Computed values

With r²SCAN, we obtain for CuAl (space group #19) a 3d orbital population per Cu atom (occupied states) of 9.7, a centre of gravity of the occupied Cu 3d states with respect to the Fermi energy of -4.15 eV, a 3p orbital population per Al atom (occupied states) of 2.5 and a centre of gravity of the occupied Al 3p states with respect to the Fermi energy of -4.60 eV.
With r²SCAN+rVV10, we obtain for LaCuTeS (space group R-3m) a 5d orbital population per La atom (occupied states) of 1.8, a 4f orbital population per La atom (occupied states) of 0.2, a La 4f-band center vs. VBM (occupied states) of -2.08 eV, a 3d orbital population per Cu atom (occupied states) of 9.9, a Cu 3d-band center vs. VBM (occupied states) of -2.04 eV and a 5s orbital population per Te atom (occupied states) of 1.7.
With r²SCAN, we obtain for La6C2O3N (space group C2/m) a 2p orbital population per O atom (occupied states) of 4.8, a centre of gravity of the occupied O 2p states with respect to the Fermi energy of -4.35 eV, a 2p orbital population per N atom (occupied states) of 4.0 and a centre of gravity of the occupied N 2p states with respect to the Fermi energy of -2.36 eV.
With r²SCAN+U, we obtain for La2ZnMoO6 (space group P-1) a 5d orbital population per La atom (occupied states) of 1.2, a La 5d-band center vs. VBM (occupied states) of -4.02 eV, a 4f orbital population per La atom (occupied states) of 0.2, a La 4f-band center vs. VBM (occupied states) of -3.10 eV, a 3d orbital population per Zn atom (occupied states) of 9.9 and a Zn 3d-band center vs. VBM (occupied states) of -5.49 eV.
Calculations on Ti₃Fe₃Ge₂Si (space group #189) with r²SCAN yield a 3d orbital population per Ti atom (occupied states) of 3.0, a centre of gravity of the occupied Ti 3d states with respect to the Fermi energy of -1.98 eV, a 3d orbital population per Fe atom (occupied states) of 6.9, a centre of gravity of the occupied Fe 3d states with respect to the Fermi energy of -2.29 eV, a 4s orbital population per Ge atom (occupied states) of 1.4 and a centre of gravity of the occupied Ge 4s states with respect to the Fermi energy of -9.51 eV.
Calculations on Li₃Pd₄Ga₂ (space group #164) with r²SCAN yield a 4d orbital population per Pd atom (occupied states) of 9.4, a centre of gravity of the occupied Pd 4d states with respect to the Fermi energy of -3.17 eV, a 4s orbital population per Ga atom (occupied states) of 1.2, a centre of gravity of the occupied Ga 4s states with respect to the Fermi energy of -6.87 eV, a 4p orbital population per Ga atom (occupied states) of 2.3 and a centre of gravity of the occupied Ga 4p states with respect to the Fermi energy of -3.26 eV.
With r²SCAN, we obtain for kyawthuite (BiSbO₄) a 6s orbital population per Bi atom (occupied states) of 1.8, a Bi 6s-band center vs. VBM (occupied states) of -8.04 eV, a 6p orbital population per Bi atom (occupied states) of 1.2, a Bi 6p-band center vs. VBM (occupied states) of -3.85 eV, a 5s orbital population per Sb atom (occupied states) of 0.7 and a Sb 5s-band center vs. VBM (occupied states) of -8.31 eV.
Calculations on MnAs2Te4 (space group C2/m) with r²SCAN+rVV10 yield a 3d orbital population per Mn atom (occupied states) of 5.4, a Mn 3d-band center vs. VBM (occupied states) of -3.30 eV, a 4s orbital population per As atom (occupied states) of 1.9, an As 4s-band center vs. VBM (occupied states) of -10.85 eV, a 4p orbital population per As atom (occupied states) of 3.0 and an As 4p-band center vs. VBM (occupied states) of -4.10 eV.
With r²SCAN+rVV10, we obtain for AgSn₂Se₄ (space group #227) a 4d orbital population per Ag atom (occupied states) of 9.8, a centre of gravity of the occupied Ag 4d states with respect to the Fermi energy of -4.38 eV, a 5s orbital population per Sn atom (occupied states) of 1.5, a centre of gravity of the occupied Sn 5s states with respect to the Fermi energy of -7.73 eV, a 5p orbital population per Sn atom (occupied states) of 2.0 and a 4p orbital population per Se atom (occupied states) of 4.5.
With r²SCAN+rVV10, we obtain for C₁₂H₁₈BrNO₃ (space group #4) a 2p orbital population per C atom (occupied states) of 2.8, a C 2p-band center vs. VBM (occupied states) of -4.40 eV, a 1s orbital population per H atom (occupied states) of 0.7, a H 1s-band center vs. VBM (occupied states) of -4.61 eV, a 2p orbital population per O atom (occupied states) of 4.5 and an O 2p-band center vs. VBM (occupied states) of -3.29 eV.
With r²SCAN, we obtain for MoPdPt (space group #59) a 4d orbital population per Mo atom (occupied states) of 5.1, a centre of gravity of the occupied Mo 4d states with respect to the Fermi energy of -2.93 eV, a 4d orbital population per Pd atom (occupied states) of 9.2, a centre of gravity of the occupied Pd 4d states with respect to the Fermi energy of -3.55 eV, a 5d orbital population per Pt atom (occupied states) of 8.8 and a centre of gravity of the occupied Pt 5d states with respect to the Fermi energy of -4.15 eV.
Calculations on (H₃O)SbBr₆·2H₂O (space group #14) with r²SCAN+rVV10 yield a 1s orbital population per H atom (occupied states) of 0.4, a H 1s-band center vs. VBM (occupied states) of -8.19 eV, a 4p orbital population per Br atom (occupied states) of 5.3 and a Br 4p-band center vs. VBM (occupied states) of -1.38 eV.
Calculations on ScHf₂Cu₄Ge₄ (space group #71) with r²SCAN yield a 4s orbital population per Ge atom (occupied states) of 1.4, a centre of gravity of the occupied Ge 4s states with respect to the Fermi energy of -9.89 eV, a 4p orbital population per Ge atom (occupied states) of 3.3 and a centre of gravity of the occupied Ge 4p states with respect to the Fermi energy of -4.03 eV.
Calculations on Tl3La3NpS8 (space group R-3m) with r²SCAN+rVV10 yield a 6d orbital population per Np atom (occupied states) of 2.3, a 5f orbital population per Np atom (occupied states) of 3.9, a Np 5f-band center vs. VBM (occupied states) of -0.68 eV, a 3p orbital population per S atom (occupied states) of 4.6 and a S 3p-band center vs. VBM (occupied states) of -1.93 eV.
With r²SCAN, we obtain for LaMg2Ag (space group Cmcm) a 5d orbital population per La atom (occupied states) of 2.8, a centre of gravity of the occupied La 5d states with respect to the Fermi energy of -1.53 eV, a 4f orbital population per La atom (occupied states) of 0.1, a centre of gravity of the occupied La 4f states with respect to the Fermi energy of -1.19 eV, a 4d orbital population per Ag atom (occupied states) of 9.8 and a centre of gravity of the occupied Ag 4d states with respect to the Fermi energy of -5.45 eV.
With r²SCAN, we obtain for La₂Pt₂Ge (space group #71) a 5d orbital population per La atom (occupied states) of 2.1, a centre of gravity of the occupied La 5d states with respect to the Fermi energy of -2.91 eV, a 4f orbital population per La atom (occupied states) of 0.2, a centre of gravity of the occupied La 4f states with respect to the Fermi energy of -2.30 eV, a 5d orbital population per Pt atom (occupied states) of 8.9 and a centre of gravity of the occupied Pt 5d states with respect to the Fermi energy of -3.72 eV.